Simulation summary

| Compound | Space group | Case | Method | Remark | Result |
|---|---|---|---|---|---|
| film of VP(10-10) on NbP(101) | - | - | r2SCAN+rVV10 | - | interfacial work of separation 2.55 J/m2; shortest nearest-neighbour distance across the interface 2.30 Å; Φ(VP) − Φ(NbP) 0.37 eV |
| tetragonal HfIrRh2 | P4/mmm | - | HSE | - | theoretical bandgap 0.00 eV |
| hexagonal Rh2Ga | P63/mmc | - | r²SCAN | - | Vzz at the Ga nucleus 2.68 ×10²¹ V/m²; gallium electric field gradient (EFG) asymmetry parameter 0.00; magnitude of e²qQ/h at the Ga site 11.1 MHz; highest ν_NQR(Ga) 5.55 MHz |
| zinc-blende indium phosphide | F-43m | V_In-S_P | HSE | S_P–v_In can rearrange into a lower defect; v_In can rearrange into a lower defect | binding energy (energy cost of separating the pair) for Fermi level in the middle of the gap 1.19 eV; binding energy (energy cost of separating the pair) for Fermi level at the conduction band minimum 1.41 eV |